formula & symmetry & case & functional & remark & net spin moment [Bohr magnetons per atom] \\
\hline
monoclinic Na3Mn2BiO6 & C2/m, monoclinic & under 15 GPa pressure & r²SCAN & - & 0.0 \\
tetragonal SrLaCu2O5 & P4/mmm, tetragonal & - & r²SCAN & - & 0.0 \\
Zr3TiZn2 & P4/mmm & - & r²SCAN & - & 0.0 \\
monoclinic GdGeO & C2/m, monoclinic & at the lattice parameters of GdSiO & r²SCAN & - & 0.0 \\
tetragonal Ni6SbTe2 & I-4m2, tetragonal & - & r²SCAN+rVV10 & - & 0.0 \\
tetragonal Zr3Si2 & P4/mbm, tetragonal & - & GGA-PBEsol & - & 0.0 \\
CrOCl & Pmmn & - & r²SCAN+U+rVV10 & - & 1.0 \\
rhombohedral Y2GeS & R-3m, rhombohedral & - & r²SCAN+rVV10 & - & 0.0 \\
orthorhombic CsRb2AuPb3Sn & Pmn21, orthorhombic & - & r²SCAN+rVV10 & - & 0.0 \\
triclinic Sr16PaRuTa6O24N8 & P1, triclinic & - & r²SCAN & the magnetic order is undecided & 0.0 \\
YNi2TaO6 & R3 & on the lattice of ScNi2TaO6 & PBEsol+U & - & 0.0 \\
tetragonal NiRh2Pt & P4/mmm, tetragonal & - & r²SCAN & - & 0.6 \\
Al3V3O8 & R-3m & - & r²SCAN & the magnetic order is undecided & 0.0 \\
tetragonal RhCoP & P4/nmm, tetragonal & (100) surface plane, thickness t = 3.5 Å & r²SCAN+SOC & - & 0.4 \\
monoclinic Dy6ReO12 & P21/c, monoclinic & - & r²SCAN & 4f moments left out; the magnetic order is undecided & 0.1 \\
UCrO4 & P21/c & (001) surface, 8.0 Å film & HSE & - & 0.7 \\